CdMgTe2 [Cm] / DFT-HSE06 / unit-cell volume: 552.5 Å³ / number of atoms in the cell: 16
Ba2ScO3F [I4mm] / DFT-r2SCAN / unit-cell volume: 232.7 Å³ / number of formula units Z: 2 / volume per atom: 16.62 Å³
zirconium silicate [F-43m] / SevenNet-l3i5 (machine-learned potential) / unit-cell volume (24 atoms): 577.7 Å³
B2 CuY / revTPSS / unit-cell volume (Z = 1): 40.68 Å³ / volume per atom: 20.34 Å³